Formula & Space group & Case & Theory & Result \\
\hline
Fe₂Ce₂O₅S₂ & I4/mmm & - & r2SCAN & conduction-band effective mass 4.00 m0 \\
MgZn2(AsO4)2 & P21/c & Dy on Zn's site, in the growth that favours it most & r2SCAN with HSE06 band edges & defect formation enthalpy with the Fermi energy at midgap 1.15 eV \\
FeAsP & Pmn2₁ & absolute temperature 300 K & r2SCAN & upper cut-off frequency enclosing 50% of the integrated spectral thermal conductivity κ(ω) for 100 nm grains 163 1/cm; upper cut-off frequency enclosing 90% of the integrated spectral thermal conductivity κ(ω) for 100 nm grains 295 1/cm \\
Ru₃Se₅F₂ & P2₁ & - & r2SCAN+rVV10 & crystal density 7.34 g/cc; energy above the lowest-energy combination of other phases 51 meV/atom; E_coh 4.38 eV per atom \\